Calculations on monoclinic Cl₆KRb₂U [#12] with hybrid DFT (HSE06) yield a computed band gap of 2.82 eV. With DFT (r2SCAN), we obtain for orthorhombic AlKSeTe [#24] (+3.6% [010] uniaxial strain) a computed band gap of 2.92 eV. Calculations on tetragonal Ag₂CaGe₂ [#139] (at the lattice parameters of CaNi₂Ge₂) with hybrid DFT (HSE06) yield a computed band gap of 0.00 eV. Calculations on tetragonal CaSi₈Y₃ [#115] with DFT (r2SCAN) yield a computed band gap of 0.00 eV. Calculations on monoclinic P₃W₂ [#12] with rev-vdW-DF2 yield a computed band gap of 0.00 eV. With hybrid DFT (HSE06), we obtain for rhombohedral CaH₆Pd [#166] a computed band gap of 2.22 eV. With DFT (r2SCAN), we obtain for tetragonal Ca₂Ga₂Rh₅Sn [#127] a computed band gap of 0.00 eV. With hybrid DFT (HSE06), we obtain for LaCmO2Cl2 [P4mm] a computed band gap of 5.63 eV. With DFT (r2SCAN), we obtain for Sc3Cu2In [P4/mmm] a computed band gap of 0.00 eV. Calculations on Nd4PdO7 [P-1] with hybrid DFT (HSE06) (remark: 4f levels left out) yield a computed band gap of 2.67 eV. With DFT (r2SCAN), we obtain for orthorhombic SiTi₃ [#63] a computed band gap of 0.00 eV. Calculations on monoclinic Cu₈GdLiMg₂Se₁₂Si₄Te₄ [#6] with DFT (r2SCAN) yield a computed band gap of 0.98 eV.